First-principles data

## FeNaS2O8 (space group C2/m, monoclinic)
GGA-PBEsol results
unit cell volume: 299.2 Å³
number of atoms in the cell: 24

## SnBaTeO6 (space group P-6c2, hexagonal)
r2SCAN+D3(BJ)-ATM results
cell volume: 283.7 Å³
number of formula units Z: 2
volume per atom: 15.76 Å³

## InZn2Y (space group Cmcm, orthorhombic)
r²SCAN results
unit cell volume (Z = 4): 322.8 Å³
volume per atom: 20.18 Å³

## Cr2BaS4 (space group Pmmn, orthorhombic)
r²SCAN results
unit cell volume: 637.8 Å³
number of formula units Z: 4

## Nb2BSb (space group P63/mmc)
LDA results
cell volume: 126.5 Å³
number of formula units Z: 2
volume per atom: 15.82 Å³

## Al2Sn (space group P-3m1, trigonal)
PET-MAD-S 1.6 (machine-learned potential) results
volume of the conventional unit cell: 59.64 Å³
number of atoms in the cell: 3

## ZnCdTe2 (space group P-4m2, tetragonal)
GGA-PBE results
cell volume V: 131.0 Å³
number of atoms in the cell: 4
volume per atom: 32.75 Å³

## Cu2Rb3F6 (space group I4/mmm, tetragonal)
r²SCAN results
cell volume: 368.3 Å³
number of atoms in the cell: 22

## CdAg2SiSe3S (space group Cm, monoclinic)
r2SCAN+rVV10 results
unit-cell volume (16 atoms): 389.4 Å³

## HfZrGe2O8 (space group Imm2)
r²SCAN results
conventional cell volume (24 atoms): 264.9 Å³

## Mg4Ga3InZn8 (space group P-1, triclinic)
GGA-PBEsol results
volume of the conventional unit cell: 271.7 Å³
number of atoms in the cell: 16

## hexagonal close-packed zinc
vdW-DF2 results
remark: it relaxed far from the starting structure
volume of the unit cell: 39.22 Å³
number of atoms in the cell: 2
volume per atom: 19.61 Å³

## distrontium germanide (space group Fm-3m, cubic)
HSE results
unit-cell volume (Z = 4): 450.4 Å³

## RuW3N4 (space group P-3m1, trigonal)
r²SCAN results
unit cell volume (Z = 1): 80.64 Å³

## Ta3N (space group P-6m2)
HSE results
unit-cell volume (Z = 1): 58.82 Å³
volume per atom: 14.70 Å³

## Bi12MoSb11Te36 (space group P1)
r2SCAN+rVV10 results
volume of the conventional unit cell: 2025 Å³
number of formula units Z: 1

## strontium hydroxide (space group Pnma, orthorhombic)
BEEF-vdW results
volume of the conventional unit cell: 254.8 Å³
number of atoms in the cell: 20

## BiIn5Mg2 (space group Pbam, orthorhombic)
r²SCAN results
cell volume V (Z = 2): 406.7 Å³

## PbHg3Te4 (space group Cm, monoclinic)
MACE-MPA-0 (machine-learned potential) results
unit cell volume (16 atoms): 613.4 Å³

## HgCdTe2 (space group Pmm2, orthorhombic)
r2SCAN+rVV10 results
unit cell volume: 416.0 Å³
number of atoms in the cell: 12

## SbSnPS6 (space group R3)
r²SCAN results
cell volume V (hexagonal axes): 589.0 Å³
number of atoms in the cell: 27

## Pd2Ni2TiSc3 (space group F222, orthorhombic)
GGA-PBEsol results
unit-cell volume: 510.4 Å³
number of formula units Z: 4

## Na4BC11(BH4)2 (space group C2, monoclinic)
r2SCAN+rVV10 results
unit cell volume (52 atoms): 499.7 Å³

## Ga3Al3Te2SeS3 (space group P31m)
LDA results
unit cell volume: 291.0 Å³
number of atoms in the cell: 12